Simulation summary

[r2SCAN meta-GGA] Mg2VGa3 [Cmcm]: magnetic moment = 0.00 μB per atom
[r2SCAN with HSE06 band edges] GaN (gallium mononitride), S(N) center, growth conditions giving the lowest defect formation energy (remark: further charges may be stable): energy of formation for net charge 0 with the electron chemical potential at the VBM = 2.57 eV
[HSE06 with spin–orbit coupling] Mg2GeO4 (magnesium orthogermanate) [Pnma, #62], electrons in the conduction band: Seebeck coefficient at 300 K and a carrier concentration of 1e+18 cm⁻³ = -373 uV/K, Seebeck coefficient at 300 K and a carrier concentration of 1e+19 cm⁻³ = -185 uV/K, Seebeck coefficient at 300 K and a carrier concentration of 1e+20 cm⁻³ = -55 uV/K
[r2SCAN with spin–orbit coupling] BaAg2SnSeS3 [P1], electrons (remark: The undoped crystal's own electrons and holes change the coefficient by 10 μV/K or more up to 10¹⁸ per cm³ at 900 K, and the second set's often at heavier doping and lower temperature too. Those values hang on the gap, and on giving electrons and holes the same relaxation time. r2SCAN usually makes a gap too narrow. HSE06 gives these bands a gap of 1.21 eV): Seebeck coefficient at 900 K and a carrier concentration of 1e+18 cm⁻³ = -359 uV/K, Seebeck coefficient at 900 K and a carrier concentration of 1e+19 cm⁻³ = -302 uV/K, Seebeck coefficient at 900 K and a carrier concentration of 1e+20 cm⁻³ = -138 uV/K, Seebeck coefficient at 900 K and a carrier concentration of 1e+21 cm⁻³ = -66 uV/K